At the DFT (r2SCAN) level, Y2RhSn2 [C2/m] shows a mean ε2 over 800–2500 nm (interband only, no Drude term) of 26.
According to DFT (r2SCAN), NaV5S8 [Cm] has a main component V_zz of the EFG tensor at Na of -0.40 ×10²¹ V/m², an EFG asymmetry (Na) of 0.16, a magnitude of C_Q(Na) of 1.01 MHz and a highest-frequency Na NQR line of 0.506 MHz.